First-principles data

Cu3Ti2 (C2/m), on the lattice of Ti2Pd3; r2SCAN meta-GGA (remark: without LO-TO splitting); ω_max(Γ): 251 1/cm
Pt5RuZr2 (Pbam); r2SCAN meta-GGA; zirconium electric field gradient (Vzz): 0.39 ×10²¹ V/m²; magnitude of CQ(Zr): 1.65 MHz; highest NQR transition frequency for Zr: 0.462 MHz
GaO (gallium(II) oxide) (Imm2); r2SCAN meta-GGA; bulk elastic modulus: 76 GPa
Sn2Ta6Cs3Sb4 (C2/m); r²SCAN+rVV10; cell volume per atom: 29 Å3/atom